Computed values

With r²SCAN+rVV10, we obtain for Rb4N8I2 [#25] a volume of the unit cell (14 atoms) of 356.9 Å³ and a volume per atom of 25.49 Å³. Calculations on InHg2CuSe4 [#8] with r²SCAN+rVV10 yield a unit-cell volume of 423.0 Å³ and a number of atoms in the cell of 16. Calculations on CoPt2Pd [P4/mmm] with WC yield a unit cell volume of 56.04 Å³, a number of formula units Z of 1 and a volume per atom of 14.01 Å³. With SCAN, we obtain for Al2Li2Te3Se [#5] a unit cell volume of 450.7 Å³ and a number of formula units Z of 2. With rev-vdW-DF2, we obtain for tetragonal SnO a volume of the conventional unit cell (4 atoms) of 71.67 Å³. With r²SCAN+rVV10, we obtain for Nb3TeI4Br3 [#156] a unit cell volume of 332.2 Å³, a number of formula units Z of 1 and a volume per atom of 30.20 Å³. Calculations on ZnSrNF [#129] with DFT-PBE yield a cell volume V of 117.3 Å³, a number of formula units Z of 2 and a volume per atom of 14.66 Å³. Calculations on GeCr2SiSe6 [R3] with r²SCAN+rVV10 yield a cell volume (hexagonal axes) of 668.6 Å³, a number of atoms in the cell of 30 and a volume per atom of 22.29 Å³.